Computed values

Q: What does r2SCAN+rVV10 give for a-In₃₅.₇Zn₅.₃O₅₈.₉ (remark: a learned potential made the glass)?
A: The material density is 6.79 g/cm^3.

Q: What does r2SCAN give for Cu4Sc3GaO8 in P63/mmc?
A: The D_calc is 4.96 g/cm^3 and the cohesive energy is 5.62 eV atom⁻¹.

Task: estimate the r2SCAN result for AgCuF3 in C2/c.
Answer: D_calc 6.08 g/cm^3

Task: estimate the r2SCAN+rVV10 result for amorphous Hf40Ta35Si25 oxide (remark: a learned potential made the glass).
Answer: material density 7.00 g/cm^3

Q: What does r2SCAN+rVV10 give for LaLuTe₃ in Pnma, no. 62?
A: The D_calc is 7.07 g/cm^3, the formation energy with respect to competing phases is 3 meV/atom and the cohesive energy is 4.99 eV atom⁻¹.

Task: estimate the r2SCAN result for CCl₂N₂Sr₂ in C2/m, no. 12.
Answer: D_calc 3.20 g/cm^3, formation energy with respect to competing phases -38 meV/atom and cohesive energy 5.16 eV atom⁻¹

Task: estimate the r2SCAN result for La2YCuO5 in P21/m.
Answer: D_calc 5.86 g/cm^3 and cohesive energy 6.51 eV atom⁻¹

Task: estimate the r2SCAN+rVV10 result for Ag₄Se in P2₁/c, no. 14.
Answer: D_calc 9.17 g/cm^3, formation energy with respect to competing phases 16 meV/atom, cohesive energy 3.13 eV atom⁻¹ and DOS at E_F 0.15 per eV per atom

Q: What does r2SCAN+U give for FeNbO₄ in P2₁/c, no. 14?
A: The D_calc is 5.27 g/cm^3 and the formation energy with respect to competing phases is 41 meV/atom.

Task: estimate the r2SCAN+rVV10 result for a-Hf₂₈.₅Lu₅.₈O₆₅.₇ (remark: a learned potential made the glass).
Answer: material density 9.41 g/cm^3

Task: estimate the r2SCAN+rVV10 result for Cu3SnO5 in Cm.
Answer: D_calc 6.32 g/cm^3, formation energy with respect to competing phases 186 meV/atom and cohesive energy 4.35 eV atom⁻¹

Q: What does r2SCAN give for cobalt-yttrium amorphous alloy (79 at.% Co and 21 at.% Y) (remark: a learned potential made the glass)?
A: The material density is 7.330 g/cm^3 and the formation energy per atom (E_form) is 0.018 eV atom⁻¹.

Task: estimate the r2SCAN result for CuLiP₆Si₄ in Cm, no. 8.
Answer: D_calc 2.786 g/cm^3, mean nearest-neighbour distance 2.241 angstrom, cell parameter a 6.512 angstrom, b-axis lattice constant 11.14 angstrom, unit cell dimension c 6.510 angstrom and angle β between the conventional lattice vectors a and c 111.4 deg

Task: estimate the r2SCAN result for amorphous Fe61Nb15Si14B10 (remark: a learned potential made the glass).
Answer: material density 7.233 g/cm^3, mean coordination number ⟨r⟩ 12.165, mean bond length ⟨d⟩ 2.591 angstrom and formation energy per atom (E_form) -0.057 eV atom⁻¹

Q: What does HSE06 give for Nd3Si2S8Br in C2/c?
A: The D_calc is 4.15 g/cm^3 and the formation energy with respect to competing phases is -6 meV/atom.
In experiments on it, the density is 4.261 g/cm³ (single crystal, calculated from the X-ray cell).

Q: What does a learned potential give for a-Si₂₈Sc₉.₈O₄₅.₄N₁₆.₈?
A: The mass density ρ_m is 2.802 g/cm^3, the atomic number density is 77.111 atoms/nm³ and the average cation coordination number is 4.385.